Simulation summary

Crystal & Space group & Method & Remark & Net magnetic moment [μB per formula unit] \\
\hline
monoclinic Cu$_{4}$IBr$_{2}$Cl & Pm & r2SCAN+rVV10 & - & 0.00 \\
tetragonal SmSiO$_{2}$N & P4/mmm & PBE & 4f moments left out & 0.00 \\
tetragonal BiHgO$_{2}$I & P4mm & r2SCAN+rVV10 & - & 0.00 \\
CsHgCl3 & P4/mbm & HSE06 & - & 0.00 \\
full-Heusler Co$_{2}$MnSi & - & AM05 & - & 5.0 \\
monoclinic TiNi$_{5}$Pt$_{6}$ & C2/m & r2SCAN & - & 5.37 \\
monoclinic copper germanium sulfide & - & r2SCAN+rVV10 & - & 0.00 \\
orthorhombic KGa$_{2}$RuO$_{6}$ & Cmcm & r2SCAN+rVV10 & - & 0.00 \\
CsNaTiO3 & Cmcm & r2SCAN+rVV10 & - & 0.00 \\
ScZr2Nb2Mn4Fe4Al2 & I-4 & r2SCAN & the magnetic order is undecided & 0.65 \\
trigonal Mg$_{2}$BeCl$_{6}$ & P-31m & r2SCAN+rVV10 & - & 0.00 \\
cubic TiCo & Pm-3m & PBEsol & the magnetic order is undecided & 0.7 \\